First-principles data

(110) IrScO4 surface (space group P2/c) | r²SCAN | surface energy per unit area: 1.21 J/m2
(100) NiRhNb surface (space group Amm2), 9.6-Å-thick slab | LDA (remark: doubtful: it includes the strain energy of another functional's geometry) | surface energy per unit area: 2.75 J/m2
(111) In4Cd7Ag4LiSe15I surface (space group P1) | r²SCAN | surface energy per unit area: 0.38 J/m2
(010) ordered Ga0.5Al1.5NP surface (space group Cm), 3.5-Å-thick slab | MS-PBEl (remark: doubtful: it includes the strain energy of another functional's geometry) | surface energy per unit area: 0.32 J/m2
(100) MoGeSi surface (space group P4/nmm), 13.6-Å-thick slab | optB88-vdW (remark: doubtful: it includes the strain energy of another functional's geometry) | surface energy per unit area: 2.05 J/m2
(0001) AlFe3Nb2 surface (space group P63/mmc) | r²SCAN | surface energy per unit area: 2.54 J/m2
Y4N2SeS2 (space group C2/m), (201) surface | r²SCAN | surface energy per unit area: 0.89 J/m2
(01-1) Sr2Sc2B4O11 surface (space group P-1), Sr-terminated, with O beneath | r²SCAN | surface energy per unit area: 0.69 J/m2